Computed values

| Compound | Space group | Case | Functional | Distance of the anion vacancy's deepest level from a band edge, by HSE06 [eV] |
|---|---|---|---|---|
| WSeS | P-3m1 | S vacancy | the study of a defect in HSE06 (with r2SCAN+rVV10's lattice and size correction) | 0.24 |